Calculated properties

Calculations on Rh2Pt9Zn (space group P4/mmm) with r2SCAN yield a states at the Fermi level per eV per atom of its element (Rh 4d) of 1.91, a states at the Fermi level per eV per atom of its element (Pt 5d) of 1.20 and a states at the Fermi level per eV per atom of its element (Zn 3d) of 0.010.
Calculations on the (110) surface plane of double perovskite Ba₂MoNiO₆ (space group Fm3̄m, cubic) (2 O termination above Ba₂NiMoO₂) with r²SCAN+U yield a computed gap at face of 2.06 eV.